At the r2SCAN+SOC level, Ti2Ru6B in Fm-3m shows a unit cell volume of 482.9 Å³ and a number of formula units Z of 4.

At the N12 level, Mg3ScS4 in Cmmm shows a unit cell volume of 270.8 Å³ and a number of formula units Z of 2.

According to r2SCAN+rVV10, defect chalcopyrite CdGa2Se4 in I-4 has a unit cell volume (14 atoms) of 357.0 Å³ and a volume per atom of 25.50 Å³.

At the r2SCAN+rVV10 level, CsSe4S5 in P-1 shows a unit cell volume of 607.2 Å³ and a number of atoms in the cell of 20.

At the GGA-PBEsol level, HfSi2O6 in C222 shows a unit cell volume (18 atoms) of 305.1 Å³ and a volume per atom of 16.95 Å³.

At the HSE06+D3 level, FeB-type MnB in Pnma shows a unit cell volume of 71.28 Å³, a number of atoms in the cell of 8 and a volume per atom of 8.910 Å³.

At the MACE-MPA-0 (machine-learned potential) level, HfZrNb2O8 in P2 shows a unit cell volume (12 atoms) of 150.2 Å³ and a volume per atom of 12.51 Å³.

According to HSE12, MnNiAl2 in P4/mmm (remark: doubtful) has a unit cell volume (Z = 1) of 55.09 Å³ and a volume per atom of 13.77 Å³.

At the revPBE level, LaIn3 in Pm-3m shows a unit cell volume of 113.2 Å³ and a number of formula units Z of 1.

At the MACE-MPA-0 (machine-learned potential) level, Zr3V in Fm-3m shows a unit cell volume of 332.3 Å³ and a number of formula units Z of 4.

According to GGA-PBEsol, PtCuAl in P3m1 has a unit cell volume (3 atoms) of 41.47 Å³.

At the r2SCAN+U level, KFeHBP2O9 in P-1 shows a unit cell volume (Z = 2) of 342.6 Å³.

According to GGA-PBE, WPt3 in P63/mmc has a unit cell volume of 124.7 Å³ and a number of formula units Z of 2.

At the HSEsol level, K2PbCl6 in P21/c shows a unit cell volume of 529.0 Å³ and a number of atoms in the cell of 18.

At the r²SCAN level, CsHO in Pnma shows a unit cell volume (Z = 4) of 222.6 Å³.

At the r²SCAN level, wurtzite GaN shows a unit cell volume of 45.48 Å³ and a number of formula units Z of 2.